Simulation summary

ordered PtS₁.₅Te₀.₅ (C2/m, No. 12) by rev-vdW-DF2 → theoretical band gap 0.00 eV
V5Mn4C3 (I4/mmm) by DFT-r2SCAN → bulk modulus K 164 GPa